{"compound": "monoclinic Li3 Se8 Sn4", "space_group": "C2/m", "method": "G₀W₀@r2SCAN", "quasiparticle band narrowing at the Fermi energy (G₀W₀ on top of r²SCAN) [%]": -9, "G0W0 occupied bandwidth (r2SCAN starting point) [eV]": 9.21, "G0W0 quasiparticle weight at the Fermi level (r2SCAN starting point)": 0.705}